Computed values

InAl4As4Sb in R3m, (11-20) surface, 4.1 Å film | HSE06 | surface IP: 5.90 eV
Ti5NbO12 in C2/m | r2SCAN | dNN(Ti–O): 1.92 Å | dNN(Nb–O): 1.98 Å
Ca4NF5 in Immm | r2SCAN | RMS atomic displacement (F, a axis, 298 K): 0.097 Å | root-mean-square displacement of fluorine atoms along b at 298 K: 0.111 Å | root-mean-square displacement of fluorine along the c axis at 298 K: 0.111 Å
Na3UNp2S6 in C2/m | r2SCAN | m*h,a: 1.5 m_0 | hole effective mass along the b axis: 29 m_0
Co4NiBe3GeSi in R3m | r2SCAN | magnetic moment: 0.00 μB/atom
Mg8RhSn2 in Immm | r2SCAN | Im ε_inter at ħω = 3 eV: 16 | Im ε_inter at ħω = 5 eV: 3.2
Fr2NaMo3F12 in R-3m | r2SCAN+U | cell volume per atom: 18.5 Å³ per atom
FeIrSe3 in Cmc21, on the lattice of FeCoSe3 | HSE06 | calculated band-gap energy: 0.00 eV
TbPdZn in P-62m | r2SCAN | cell volume per atom: 19.5 Å³ per atom
CsBrF in I4/mmm, (101) surface plane, Cs termination above F, from the bulk band edges | HSE06 | surface IP: 6.24 eV
M-type LuTaO4, native lutetium interstitial (Lu(i)), at the defect's most favorable μ limit | r2SCAN with HSE06 band edges | formation energy in the +3 charge state with the Fermi level at the valence band maximum: -6.06 eV | formation energy in the +2 charge state with the Fermi level at the valence band maximum: -2.27 eV | formation energy in the +1 charge state with the Fermi level at the valence band maximum: 1.87 eV | formation energy in the 0 charge state with the Fermi level at the valence band maximum: 6.59 eV
NbSi2 in Cmcm, under biaxial strain of +2.4% in the (001) plane | PBEsol | density of electronic states g(E) within roughly 0.2 eV on either side of the Fermi level: 0.434 states/eV per atom | elastic strain energy: 14.27 meV per atom | average of the two in-plane principal stresses (tension taken as positive): 6.249 GPa